First-principles data

When Ni(SCN)2 in C2/m (at 300 K) is calculated with r²SCAN+rVV10, the third-order force as a percentage of the second-order force for classical thermal displacements is 16. When Tm5ZrMnCo9Si2 in P63mc is calculated with PBEsol+DMFT at 600 K with a fixed double counting, paramagnetic (remark: 4f levels left out; 4f moments left out), the charge gap of the paramagnetic DMFT solution is 0.0 eV, the instantaneous local moment (DFT+DMFT) is 3.07 μ_B and the local magnetic moment at long times in dynamical mean-field theory is 2.59 μ_B. We ran r²SCAN on BaCuAl2 in R3m and found that its Ba magnetic moment is 0.06 μ_B. We ran rVV10 on chalcopyrite CuBSe<sub>2</sub> in I-42d ([110] axis strained uniaxially by +3%) and found that its calculated E<sub>g</sub>^dir is 1.307 eV. When Au1 Ni1 Sn2 in P-3m1 is calculated with r²SCAN, the interband imaginary permittivity ε″ at 0.5 eV is 52, the interband imaginary permittivity ε″ at 0.75 eV is 37, the interband imaginary permittivity ε″ at 1 eV is 38, the interband imaginary permittivity ε″ at 1.25 eV is 28, the interband imaginary permittivity ε″ at 1.5 eV is 22 and the interband imaginary permittivity ε″ at 2 eV is 19. When Fe2 Mo1 Ni1 in P4/mmm is calculated with r²SCAN, the average spin moment m<sub>s</sub> per Fe site including the moments it induces is 1.09 μ_B. We ran PBEsol on O6 Th1 Ti1 Zr1 in Cm and found that its formation energy per atom is -3.49 eV atom⁻¹. When In6 Se7(10-1) in P2<sub>1</sub>/m (terminated by Se over Se and In) is calculated with r²SCAN+rVV10, the displacement of surface selenium atoms away from the middle of the slab is -0.06 angstrom. We ran r²SCAN on Ba5SrAg6 in Cmmm and found that its bulk elastic modulus is 26 GPa. When Pb1 Se4 Sr3 in I-43m is calculated with r²SCAN+rVV10, the calculated VBM–CBM gap is 2.77 eV. When AgCu2TaSe4 in P-42m is calculated with r²SCAN+rVV10, the specific heat at constant volume at 298 K is 0.259 J/g·K. When Co2 Cu1 Zr2(100) in P4/mbm (13.2 Å thick) is calculated with HSE06, the work function is 3.57 eV. We ran r²SCAN+U+rVV10 on Br5 Cl1 Cs2 V1 in Fmm2 and found that its average spin moment m<sub>s</sub> per V site including the moments it induces is 1 μ_B. We ran r²SCAN on B3 Ir1 U1 in P6<sub>3</sub>/mmc and found that its bare Drude plasma energy is 3.08 eV, its lowest unscreened intraband plasma energy over electric-field directions is 2.90 eV, its lowest plasmon energy ħω_pl is 19.43 eV, its solar absorptance α<sub>s</sub> (opaque) is 49 %, its daylight transmittance of a 10 nm film is 20 % and its spectral extent of optical hyperbolicity is 0.00 eV. When Zn2InAl in R-3m is calculated with r²SCAN, the Zn 3d electron count per atom (filled states) is 10, the occupied Zn 3d band centre relative to E<sub>F</sub> is -7.84 eV, the In 5s electron count per atom (filled states) is 1.3, the occupied In 5s band centre relative to E<sub>F</sub> is -5.51 eV, the In 5p electron count per atom (filled states) is 2.5 and the occupied In 5p band centre relative to E<sub>F</sub> is -4.01 eV. We ran r²SCAN on Ir1 Mg1 Rh4 in C2/m and found that its formation energy per atom is -0.11 eV atom⁻¹. When Sc5 Se2 in C2/c is calculated with r²SCAN, the formation energy per atom is -0.97 eV atom⁻¹. When Pmmn Cu3Sn(001) on Immm Sr2PdO3(001) is calculated with r²SCAN+rVV10 with HSE06 band edges (remark: this method failed a lab check: a barrier's change between two metals on one substrate), the electron injection barrier is 0.63 eV and the hole injection barrier is 1.40 eV. When N2 O2 Pt1 in R-3m (biaxially strained by +1.5% in the (0001) plane) is calculated with MACE-MPA-0+D3(BJ) (machine-learned potential), the volume per atom is 15.1 Å3/atom. When the (001) surface of V2Mo5 in C2/m (13.6 Å film) is calculated with r²SCAN, the work function is 3.71 eV. When Ge1 La1 Sr1 in Pnma is calculated with r²SCAN, the volume per atom is 32.4 Å3/atom. We ran r²SCAN+rVV10 on RbF(100) on top of BP(100) and found that its work of separation is 0.18 J m⁻² and its shortest distance across the interface is 2.96 angstrom. When Au1 Pt3 Si4 Sr2 in P-4m2 is calculated with r²SCAN, the bare Drude plasma energy is 4.77 eV, the lowest unscreened intraband plasma energy over electric-field directions is 2.35 eV, the lowest plasmon energy ħω_pl is 15.57 eV, the localised surface plasmon Q factor (−ε<sub>1</sub>/ε<sub>2</sub>) for 633 nm light is 0.73, the solar absorptance α<sub>s</sub> (opaque) is 35 % and the daylight transmittance of a 10 nm film is 38 %. We ran r²SCAN+rVV10 on potassium lead chloride in P2<sub>1</sub>/c and found that its elastic constant C<sub>44</sub> is 13.7 GPa, its elastic constant C<sub>55</sub> is 14.1 GPa, its elastic constant C<sub>66</sub> is 17.8 GPa, its elastic constant C<sub>15</sub> is 0.7 GPa, its elastic constant C<sub>25</sub> is 0.0 GPa and its elastic constant C<sub>35</sub> is 0.1 GPa. When Cl4 K1 Tl1 Zn1 in P2<sub>1</sub>/m is calculated with r²SCAN+SOC, the r2SCAN band gap with spin-orbit coupling is 4.51 eV. We ran HSE06+SOC on B2 C2 Ca1 in I4/mcm and found that its intrinsic thermopower at 600 K with a scattering rate proportional to the density of states is -360 μV/K and its intrinsic thermopower at 900 K with a scattering rate proportional to the density of states is -295 μV/K. When Al1 Au4 La1 Sc2 in R-3m is calculated with r²SCAN, the bare Drude plasma energy is 2.53 eV, the lowest unscreened intraband plasma energy over electric-field directions is 2.38 eV, the lowest plasmon energy ħω_pl is 12.41 eV, the localised surface plasmon Q factor (−ε<sub>1</sub>/ε<sub>2</sub>) for 633 nm light is 0.73, the solar absorptance α<sub>s</sub> (opaque) is 39 % and the daylight transmittance of a 10 nm film is 38 %. When titanium monosulfide in P-6m2 is calculated with TM, the calculated VBM–CBM gap is 0.00 eV. We ran r²SCAN+U on Zn2Fe(PO4)2·4H2O in P21/c and found that its E_above_hull is 4 meV/atom and its density ρ is 3.15 g/cm³. Experiment gives Zn2Fe(PO4)2·4H2O (P21/c) a density of 3.1 g/cm³ (phosphophyllite). We ran PBEsol on As1 Au1 O2 in P2<sub>1</sub>/m (biaxially strained by +1.6% in the (001) plane) and found that its E<sub>strain</sub> is 1.381 meV/atom and its mean in-plane stress σ<sub>∥</sub> (positive = tensile) is 0.924 GPa. When Au1 H2 Li1 in R-3m is calculated with r²SCAN+D3(BJ) (remark: doubtful: it includes the strain energy of another functional's geometry), the formation energy per atom is -0.28 eV atom⁻¹. When Si(001) with a Ca<sub>5</sub>Ge<sub>3</sub> overlayer is calculated with r²SCAN with HSE06 band edges, the electron injection barrier is 0.65 eV and the hole injection barrier is 0.47 eV.